Computed values

crystal; symmetry; method; remark; result
Gd2Mo3O12; Pba2; DFT (r2SCAN); -; "unit cell volume 1164 Å³; number of atoms in the cell 68; volume per atom 17.12 Å³"
CsCl-type ZrCo; -; DFT (r2SCAN); not the ground state; unit-cell volume (2 atoms) 32.99 Å³
LaLuO3; Pm-3m; PBEsol+D3(BJ); -; "volume of the conventional unit cell 72.65 Å³; number of atoms in the cell 5"
Zr₂InB; P6₃/mmc; MACE-MPA-0 (machine-learned potential); -; "volume of the unit cell 154.3 Å³; number of atoms in the cell 8; volume per atom 19.29 Å³"
RbLi₂BrCl₂; Immm; DFT (PBEsol); -; "conventional cell volume 285.8 Å³; number of formula units Z 2"
NaPb; I4₁/acd; DFT (r2SCAN); -; unit-cell volume (Z = 32) 2001 Å³
YO₂; C2/m; DFT (LDA); -; "volume of the conventional unit cell (Z = 4) 145.8 Å³; volume per atom 12.15 Å³"
LiGeSiN₃; Cm; DFT (LDA); -; volume of the unit cell (24 atoms) 245.7 Å³
NbMo; Cmmm; DFT (LDA); -; volume of the conventional unit cell (4 atoms) 64.20 Å³
Ga₆PAs₂Sb₃; Pm; PET-MAD-S 1.6 (machine-learned potential); -; "cell volume (Z = 1) 302.7 Å³; volume per atom 25.23 Å³"
La3Rh4Ge4; Immm; DFT (PBEsol); -; "volume of the conventional unit cell 438.6 Å³; number of formula units Z 2"
Pb₇PtZr₈O₂₄; P1; B3LYP; -; "cell volume (Z = 1) 590.0 Å³; volume per atom 14.75 Å³"